Computed values

Within MACE-MPA-0 (machine-learned potential), PbFeO2 (space group P4/mmm) (remark: doubtful: it relaxed to a cell whose proportions differ from the given one's by over 8%) is found to have a cell volume V (4 atoms) of 60.57 Å³.

CuAl2(SeO3)4 (space group P2_1/c) was studied in r2SCAN+U+rVV10, where its cell volume V equals 988.8 Å³ and its number of atoms in the cell equals 76.

Within r2SCAN meta-GGA, Sr4AlGa3O10 (space group Fmm2) is found to have a cell volume V of 953.9 Å³ and a number of formula units Z of 4.

Within r2SCAN meta-GGA, D019 Ti3Sn is found to have a unit cell volume (8 atoms) of 142.6 Å³.

BaSr3Zr2S4Te4 (space group Amm2) was studied in HSE06 hybrid DFT, where its volume of the unit cell equals 844.4 Å³ and its number of formula units Z equals 2.

Within DFT (PBE), defect chalcopyrite CdIn2Te4 (space group I-4) is found to have a unit-cell volume (14 atoms) of 522.3 Å³.

Li2MgFeF7 (space group Ima2) was studied in PBE+U, where its cell volume V equals 541.6 Å³ and its number of atoms in the cell equals 44.

Ag2AlBS4 (space group Pc) was studied in r2SCAN meta-GGA, where its conventional cell volume equals 299.8 Å³, its number of atoms in the cell equals 16 and its volume per atom equals 18.74 Å³.

CaZnBeN2 (space group P3m1) was studied in r2SCAN meta-GGA, where its unit-cell volume (5 atoms) equals 54.80 Å³.

Within DFT (PBEsol), Sc8Au6InSn (space group C2/m) is found to have a unit-cell volume of 627.4 Å³ and a number of formula units Z of 2.

Within r2SCAN meta-GGA, Sc2Cu2S2TeSe (space group Cm) is found to have a cell volume V of 333.5 Å³, a number of formula units Z of 2 and a volume per atom of 20.84 Å³.

Ta2Pt3 (space group I4/mmm) was studied in PET-OMat-S (machine-learned potential), where its volume of the conventional unit cell equals 167.9 Å³, its number of atoms in the cell equals 10 and its volume per atom equals 16.79 Å³.